DFT results

polar orthorhombic HfO₂ (No. 29), pair made of substitutional yttrium on the hafnium site and substitutional strontium on the hafnium site by PBE0 (remark: the host may rearrange around Sr_Hf–Y_Hf(+2); the host may rearrange around Sr_Hf(+2)) -> binding energy of the complex (Sr(Hf)²⁺ + Y(Hf)⁰ → (Sr(Hf)-Y(Hf))²⁺, energy cost of separating the pair) 0.28 eV
monoclinic ZrO2 (P21/c), Mg on Zr's site next to Ti on Zr's site by HSE (remark: the host may rearrange around Mg_Zr–Ti_Zr(+2); the host may rearrange around Mg_Zr(+1)) -> binding energy of the complex (Mg(Zr)⁺ + Ti(Zr)⁺ → (Mg(Zr)-Ti(Zr))²⁺, energy cost of separating the pair) -0.22 eV